Calculated properties

r²SCAN gives monoclinic AlCs3Ge2O7 [C2/c, monoclinic] a number of 4p electrons per germanium atom in filled states of 1.0, a Ge 4p-band center vs. VBM (occupied states) of -3.74 eV, a number of 2p electrons per oxygen atom in filled states of 5.1 and an O 2p-band center vs. VBM (occupied states) of -1.91 eV.

r²SCAN predicts that cubic AlFe2Si [Fm-3m, cubic] has a number of 3d electrons per iron atom in filled states of 7.2, a Fe 3d-band center vs. EF (occupied states) of -1.55 eV, a number of 3p electrons per aluminum atom in filled states of 2.2, an Al 3p-band center vs. EF (occupied states) of -4.75 eV, a number of 3p electrons per silicon atom in filled states of 2.8 and a Si 3p-band center vs. EF (occupied states) of -4.84 eV.